r²SCAN+U gives Mn5Sr6O15 (R32, #155) (absolute temperature 300 K) a median mean free path of heat-carrying phonons of 10 nm, a κ-weighted median phonon speed of 2.8 km/s and a median relaxation time of heat-carrying phonons of 3.4 ps.
r²SCAN+rVV10 gives TiMgBaTe4 (I-4, #82) a cell volume per atom of 36.7 Å^3/atom.